Computed values

At the r2SCAN meta-GGA level, the La-Rh-Pd-Ga compound LaRh₂PdGa₄ [No. 166] shows a width of hyperbolic range of 0.00 eV and a mean interband ε2 from 800 to 2500 nm of 34.
According to r2SCAN meta-GGA, Sr3In2Sn9 [Immm] has a width of hyperbolic range of 0.00 eV and a mean interband ε2 from 800 to 2500 nm of 57.
According to r2SCAN meta-GGA, the Ca-Zn-In compound Ca₂Zn₇In [No. 115] has a width of hyperbolic range of 0.00 eV and a mean interband ε2 from 800 to 2500 nm of 28.